Compound & Space group & Functional & Remark & Result \\
\hline
Ni$_2$ZnGa$_2$Sb & P$\bar{3}$m1, no. 164 & PBE & - & unit cell volume (12 atoms) 210.1 Å³ \\
HfZr2S3Se3 & Cm & PET-OMat-S+D3(BJ) (machine-learned potential) & - & unit cell volume (Z = 2) 415.4 Å³; volume per atom 23.08 Å³ \\
Hf$_2$ZrS$_6$ & C2/m, no. 12 & PBE+D3(BJ) & - & unit cell volume 388.9 Å³; number of atoms in the cell 18 \\
Pd$_3$PtSb$_2$ & Cmc2$_1$, no. 36 & r2SCAN & - & unit cell volume (Z = 4) 426.7 Å³ \\
AlB2-type ZrB$_2$ & P6/mmm, no. 191 & optB86b-vdW & - & unit cell volume 30.72 Å³; number of atoms in the cell 3; volume per atom 10.24 Å³ \\
KSr$_2$O$_6$I & R$\bar{3}$, no. 148 & LDA & - & unit cell volume (hexagonal axes, 30 atoms) 449.4 Å³ \\
NaAs & P4/mmm, no. 123 & LAK & - & unit cell volume 39.40 Å³; number of atoms in the cell 2; volume per atom 19.70 Å³ \\
La$_3$NbO$_7$ & Cmcm, no. 63 & r2SCAN & - & unit cell volume (Z = 4) 658.7 Å³; volume per atom 14.97 Å³ \\
Sr$_2$Ca$_2$Cd$_2$As$_2$SbP & Cm, no. 8 & PBEsol & - & unit cell volume 532.7 Å³; number of formula units Z 2 \\
TlMgInCl$_6$ & P312, no. 149 & r2SCAN & - & unit cell volume 263.8 Å³; number of atoms in the cell 9 \\
RuWN & P4/nmm, no. 129 & PET-MAD-S 1.6 (machine-learned potential) & - & unit cell volume 68.89 Å³; number of formula units Z 2 \\
MgY$_3$Al$_2$ & P4/mmm, no. 123 & r2SCAN & - & unit cell volume (6 atoms) 148.1 Å³; volume per atom 24.68 Å³ \\
TiMnPd & P4/nmm, no. 129 & r2SCAN & - & unit cell volume 91.98 Å³; number of atoms in the cell 6; volume per atom 15.33 Å³ \\
β-cristobalite SiO$_2$ & I$\bar{4}$2d, no. 122 & non-SCC DFTB (tight binding) & - & unit cell volume 168.9 Å³; number of atoms in the cell 12; volume per atom 14.08 Å³ \\
Zr$_7$TaSi$_8$ & Cm, no. 8 & PBEsol & - & unit cell volume 542.9 Å³; number of formula units Z 2 \\
TeO$_3$ & P4$_1$, no. 76 & PBE & - & unit cell volume (16 atoms) 281.4 Å³ \\
NpGa$_3$ & P4/mmm, no. 123 & PBEsol & not the ground state & unit cell volume 73.74 Å³; number of formula units Z 1 \\
InAsO$_4$ & Cmmm, no. 65 & MACE-MPA-0 (machine-learned potential) & - & unit cell volume (12 atoms) 138.4 Å³; volume per atom 11.53 Å³ \\
MgP$_4$ & P4$_1$2$_1$2, no. 92 & r2SCAN & - & unit cell volume 394.0 Å³; number of formula units Z 4 \\
Rh$_3$Cu & R$\bar{3}$m, no. 166 & PBEsol & - & unit cell volume (hexagonal axes, Z = 3) 157.0 Å³ \\
reidite (ZrSiO4) & I41/a & rigid-ion Morse (force field) & - & unit cell volume (Z = 4) 238.5 Å³ \\
LaYO$_3$ & P3m1, no. 156 & SevenNet-0 (machine-learned potential) & - & unit cell volume (5 atoms) 76.48 Å³ \\
TiNbAu8 & P4/m & r2SCAN & doubtful & unit cell volume (Z = 1) 172.5 Å³ \\
Fe4Co3 & R-3m & r2SCAN & - & unit cell volume (hexagonal axes) 239.6 Å³; number of formula units Z 3; volume per atom 11.41 Å³ \\